DFT results

barium gold selenide (BaAuSe$_{3}$) (P2$_{1}$/m, monoclinic) by HSE06 + SOC -> largest principal value of the undoped σ/τ tensor at room temperature 680 ×10¹⁸ per Ω m s, largest principal value of the undoped σ/τ tensor at 600 K 680 ×10¹⁸ per Ω m s, largest principal value of the undoped σ/τ tensor at 900 K 680 ×10¹⁸ per Ω m s, electrical conductivity divided by relaxation time (undoped, second-best conducting axis, 300 K) 1.3 ×10¹⁸ per Ω m s, electrical conductivity divided by relaxation time (undoped, second-best conducting axis, 600 K) 1.3 ×10¹⁸ per Ω m s, electrical conductivity divided by relaxation time (undoped, second-best conducting axis, 900 K) 1.4 ×10¹⁸ per Ω m s
Cu$_{3}$PSe$_{3}$S (Cm, monoclinic) by r2SCAN + SOC (remark: The undoped crystal's own electrons and holes change the coefficient by 10 μV/K or more up to 10¹⁹ per cm³ at 600 K and up to 10²⁰ at 900 K, and the second set's often at heavier doping and lower temperature too. Those values, of which some even have their sign reversed, hang on the gap, and on giving electrons and holes the same relaxation time. r2SCAN usually makes a gap too narrow. HSE06 gives these bands a gap of 1.10 eV) -> largest principal value of the undoped σ/τ tensor at room temperature 0.00062 ×10¹⁸ per Ω m s, largest principal value of the undoped σ/τ tensor at 600 K 0.11 ×10¹⁸ per Ω m s, largest principal value of the undoped σ/τ tensor at 900 K 0.87 ×10¹⁸ per Ω m s, electrical conductivity divided by relaxation time (undoped, second-best conducting axis, 300 K) 0.00047 ×10¹⁸ per Ω m s, electrical conductivity divided by relaxation time (undoped, second-best conducting axis, 600 K) 0.10 ×10¹⁸ per Ω m s, electrical conductivity divided by relaxation time (undoped, second-best conducting axis, 900 K) 0.86 ×10¹⁸ per Ω m s
copper magnesium indium sulfide (CuMg$_{2}$InS$_{4}$) (I$\bar{4}$2m, tetragonal) by r2SCAN + SOC -> intrinsic electrical conductivity in the a direction divided by the relaxation time at 900 K 0.0015 ×10¹⁸ per Ω m s, undoped conductivity σ along lattice vector c divided by scattering time τ at 900 K 0.0012 ×10¹⁸ per Ω m s
BiAsTe$_{3}$ (P2$_{1}$/m, monoclinic) by HSE06 + SOC -> intrinsic σ/τ at room temperature 0.0019 ×10¹⁸ per Ω m s, intrinsic σ/τ at 600 K 0.26 ×10¹⁸ per Ω m s, intrinsic σ/τ at 900 K 1.6 ×10¹⁸ per Ω m s
titanium tin oxide (TiSn$_{2}$O$_{4}$) (P4$_{2}$/mbc, tetragonal) by r2SCAN + SOC (remark: The undoped crystal's own electrons and holes change the coefficient by 10 μV/K or more up to 10¹⁸ per cm³ at 900 K, and the second set's often at heavier doping and lower temperature too. Those values hang on the gap, and on giving electrons and holes the same relaxation time. r2SCAN usually makes a gap too narrow) -> intrinsic σ/τ at 600 K 6.6e-05 ×10¹⁸ per Ω m s, intrinsic σ/τ at 900 K 0.0058 ×10¹⁸ per Ω m s
SrGaAsO (P6$_{3}$mc, hexagonal) by r2SCAN + SOC -> intrinsic σ/τ at 900 K 0.00018 ×10¹⁸ per Ω m s
SrAg2Si2 (I4/mmm) by r2SCAN + SOC (remark: The undoped crystal's own electrons and holes change the coefficient by 10 μV/K or more up to 10²⁰ per cm³ at 300 K, up to 10²¹ at 600 K and up to 10²¹ at 900 K, and the second set's often at heavier doping and lower temperature too. Those values hang on the overlap, and on giving electrons and holes the same relaxation time. r2SCAN can close a real gap) -> intrinsic σ/τ at room temperature 580 ×10¹⁸ per Ω m s, intrinsic σ/τ at 600 K 580 ×10¹⁸ per Ω m s, intrinsic σ/τ at 900 K 580 ×10¹⁸ per Ω m s
La$_{3}$SbN$_{2}$ (Pmmn, orthorhombic) by HSE06 + SOC -> intrinsic electrical conductivity in the a direction divided by the relaxation time at room temperature 0.022 ×10¹⁸ per Ω m s, intrinsic electrical conductivity in the a direction divided by the relaxation time at 600 K 0.65 ×10¹⁸ per Ω m s, intrinsic electrical conductivity in the a direction divided by the relaxation time at 900 K 2.6 ×10¹⁸ per Ω m s, ratio of b-axis electrical conductivity to relaxation time at room temperature without doping 0.0027 ×10¹⁸ per Ω m s, ratio of b-axis electrical conductivity to relaxation time at 600 K without doping 0.058 ×10¹⁸ per Ω m s, ratio of b-axis electrical conductivity to relaxation time at 900 K without doping 0.18 ×10¹⁸ per Ω m s
Ba2InAsS5 (Cmc21) by r2SCAN + SOC -> intrinsic σ/τ at 900 K 0.00095 ×10¹⁸ per Ω m s
Zr$_{2}$TiNi$_{3}$PdAs$_{4}$ (Pm, monoclinic) by r2SCAN + SOC (remark: The undoped crystal's own electrons and holes change the coefficient by 10 μV/K or more up to 10²⁰ per cm³ at 300 K, up to 10²¹ at 600 K and up to 10²¹ at 900 K, and the second set's often at heavier doping and lower temperature too. Those values, of which some even have their sign reversed, hang on the overlap, and on giving electrons and holes the same relaxation time. r2SCAN can close a real gap. HSE06 gives these bands no gap) -> undoped conductivity-to-relaxation-time ratio in the third most conductive principal direction at room temperature 8.6 ×10¹⁸ per Ω m s, undoped conductivity-to-relaxation-time ratio in the third most conductive principal direction at 600 K 12 ×10¹⁸ per Ω m s, undoped conductivity-to-relaxation-time ratio in the third most conductive principal direction at 900 K 14 ×10¹⁸ per Ω m s
tantalum cobalt aluminum antimonide (Ta$_{2}$Co$_{2}$AlSb) (I$\bar{4}$2d, tetragonal) by r2SCAN + SOC (remark: The undoped crystal's own electrons and holes change the coefficient by 10 μV/K or more up to 10¹⁹ per cm³ at 900 K, and the second set's often at heavier doping and lower temperature too. Those values hang on the gap, and on giving electrons and holes the same relaxation time. HSE06 gives these bands a gap of 1.31 eV) -> intrinsic σ/τ at 600 K 0.00032 ×10¹⁸ per Ω m s, intrinsic σ/τ at 900 K 0.020 ×10¹⁸ per Ω m s
AlGeTe3 (P-31m) by HSE06 + SOC -> intrinsic σ/τ at 900 K 0.0018 ×10¹⁸ per Ω m s
intermetallic Rb$_{2}$Au$_{3}$Tl (Pmma, orthorhombic) by r2SCAN + SOC (remark: The undoped crystal's own electrons and holes change the coefficient by 10 μV/K or more up to 10²⁰ per cm³ at 300 K, up to 10²⁰ at 600 K and up to 10²¹ at 900 K, and the second set's often at heavier doping and lower temperature too. Those values, of which some even have their sign reversed, hang on the overlap, and on giving electrons and holes the same relaxation time. r2SCAN can close a real gap. HSE06 gives these bands no gap) -> intrinsic σ/τ at room temperature 44 ×10¹⁸ per Ω m s, intrinsic σ/τ at 600 K 46 ×10¹⁸ per Ω m s, intrinsic σ/τ at 900 K 49 ×10¹⁸ per Ω m s
strontium tin selenide (SrSnSe$_{2}$) (Cm, monoclinic) by HSE06 + SOC -> intrinsic σ/τ at room temperature 9e-06 ×10¹⁸ per Ω m s, intrinsic σ/τ at 600 K 0.0094 ×10¹⁸ per Ω m s, intrinsic σ/τ at 900 K 0.13 ×10¹⁸ per Ω m s
thorium rhenium boride (ThReB$_{4}$) (Cmmm, orthorhombic) by r2SCAN + SOC (remark: The undoped crystal's own electrons and holes change the coefficient by 10 μV/K or more up to 10²¹ per cm³ at 300 K, up to 10²¹ at 600 K and up to 10²¹ at 900 K, and the second set's often at heavier doping and lower temperature too. Those values, of which some even have their sign reversed, hang on the overlap, and on giving electrons and holes the same relaxation time. r2SCAN can close a real gap. HSE06 gives these bands no gap) -> undoped conductivity σ along lattice vector c divided by scattering time τ at room temperature 160 ×10¹⁸ per Ω m s, undoped conductivity σ along lattice vector c divided by scattering time τ at 600 K 160 ×10¹⁸ per Ω m s, undoped conductivity σ along lattice vector c divided by scattering time τ at 900 K 160 ×10¹⁸ per Ω m s
MgZnSi2As4 (I-4) by HSE06 + SOC -> intrinsic electrical conductivity in the a direction divided by the relaxation time at 900 K 9.9e-05 ×10¹⁸ per Ω m s, undoped conductivity σ along lattice vector c divided by scattering time τ at 900 K 8.7e-05 ×10¹⁸ per Ω m s
SbSe (Imm2, orthorhombic) by HSE06 + SOC -> intrinsic σ/τ at room temperature 1.2 ×10¹⁸ per Ω m s, intrinsic σ/τ at 600 K 5.1 ×10¹⁸ per Ω m s, intrinsic σ/τ at 900 K 11 ×10¹⁸ per Ω m s
hexagonal GST147 by HSE06 + SOC -> intrinsic electrical conductivity in the a direction divided by the relaxation time at room temperature 0.11 ×10¹⁸ per Ω m s, intrinsic electrical conductivity in the a direction divided by the relaxation time at 600 K 0.80 ×10¹⁸ per Ω m s, intrinsic electrical conductivity in the a direction divided by the relaxation time at 900 K 2.3 ×10¹⁸ per Ω m s
Ca2GeS3 (Immm) by r2SCAN + SOC -> intrinsic σ/τ at 900 K 0.00064 ×10¹⁸ per Ω m s
ScSb$_{3}$Te$_{6}$ (R$\bar{3}$m, rhombohedral) by r2SCAN + SOC (remark: The undoped crystal's own electrons and holes change the coefficient by 10 μV/K or more up to 10¹⁸ per cm³ at 600 K and up to 10¹⁹ at 900 K, and the second set's often at heavier doping and lower temperature too. Those values, of which some even have their sign reversed, hang on the gap, and on giving electrons and holes the same relaxation time. r2SCAN usually makes a gap too narrow. HSE06 gives these bands a gap of 0.87 eV) -> intrinsic electrical conductivity in the a direction divided by the relaxation time at room temperature 2e-05 ×10¹⁸ per Ω m s, intrinsic electrical conductivity in the a direction divided by the relaxation time at 600 K 0.029 ×10¹⁸ per Ω m s, intrinsic electrical conductivity in the a direction divided by the relaxation time at 900 K 0.39 ×10¹⁸ per Ω m s, undoped conductivity σ along lattice vector c divided by scattering time τ at room temperature 6.1e-06 ×10¹⁸ per Ω m s, undoped conductivity σ along lattice vector c divided by scattering time τ at 600 K 0.0072 ×10¹⁸ per Ω m s, undoped conductivity σ along lattice vector c divided by scattering time τ at 900 K 0.090 ×10¹⁸ per Ω m s
InAlAs2 (R3m) by HSE06 + SOC -> intrinsic electrical conductivity in the a direction divided by the relaxation time at 900 K 0.0014 ×10¹⁸ per Ω m s, undoped conductivity σ along lattice vector c divided by scattering time τ at 900 K 0.0010 ×10¹⁸ per Ω m s
AgTaTeO$_{6}$ (P$\bar{3}$1c, trigonal) by r2SCAN + SOC (remark: The undoped crystal's own electrons and holes change the coefficient by 10 μV/K or more up to 10¹⁹ per cm³ at 900 K, and the second set's often at heavier doping and lower temperature too. Those values, of which some even have their sign reversed, hang on the gap, and on giving electrons and holes the same relaxation time. r2SCAN usually makes a gap too narrow. HSE06 gives these bands a gap of 2.26 eV) -> intrinsic σ/τ at 600 K 0.00051 ×10¹⁸ per Ω m s, intrinsic σ/τ at 900 K 0.028 ×10¹⁸ per Ω m s
yttrium silver magnesium telluride (YAgMgTe$_{3}$) (P2$_{1}$/m, monoclinic) by r2SCAN + SOC (remark: The undoped crystal's own electrons and holes change the coefficient by 10 μV/K or more up to 10¹⁸ per cm³ at 600 K and up to 10¹⁹ at 900 K, and the second set's often at heavier doping and lower temperature too. Those values, of which some even have their sign reversed, hang on the gap, and on giving electrons and holes the same relaxation time. r2SCAN usually makes a gap too narrow. HSE06 gives these bands a gap of 0.89 eV) -> largest principal value of the undoped σ/τ tensor at room temperature 1.7e-05 ×10¹⁸ per Ω m s, largest principal value of the undoped σ/τ tensor at 600 K 0.018 ×10¹⁸ per Ω m s, largest principal value of the undoped σ/τ tensor at 900 K 0.25 ×10¹⁸ per Ω m s, electrical conductivity divided by relaxation time (undoped, second-best conducting axis, 300 K) 1.7e-05 ×10¹⁸ per Ω m s, electrical conductivity divided by relaxation time (undoped, second-best conducting axis, 600 K) 0.014 ×10¹⁸ per Ω m s, electrical conductivity divided by relaxation time (undoped, second-best conducting axis, 900 K) 0.17 ×10¹⁸ per Ω m s
lanthanum molybdenum nitride (LaMoN$_{3}$) (R3c, rhombohedral) by r2SCAN + SOC (remark: The undoped crystal's own electrons and holes change the coefficient by 10 μV/K or more up to 10¹⁸ per cm³ at 900 K, and the second set's often at heavier doping and lower temperature too. Those values hang on the gap, and on giving electrons and holes the same relaxation time. r2SCAN usually makes a gap too narrow. HSE06 gives these bands a gap of 1.91 eV) -> intrinsic σ/τ at 900 K 0.0052 ×10¹⁸ per Ω m s